Simulation summary

Calculations on Co2PdNi2 intermetallic (C2/m) with PET-OMat-S (machine-learned potential) yield a cell volume V of 118.0 Å³ and a number of formula units Z of 2.

Calculations on the beryllium zinc phosphide Be2Zn2P3 (I-4m2) with DFT (r2SCAN) yield a cell volume V (14 atoms) of 227.1 Å³ and a volume per atom of 16.22 Å³.

With DFT (r2SCAN), we obtain for ZrAu intermetallic (P4mm) a cell volume V of 120.1 Å³ and a number of atoms in the cell of 6.

Calculations on La2Ge3 (P-1) with DFT (r2SCAN) yield a cell volume V of 506.4 Å³, a number of atoms in the cell of 20 and a volume per atom of 25.32 Å³.